{"formula": "ZrPd2Pt", "sg": "Cmcm", "xc": "r2SCAN meta-GGA", "energy liberated on incorporation of N₂ [eV per molecule]": 1.82, "first-step N₂ uptake by mass [%]": 0.7}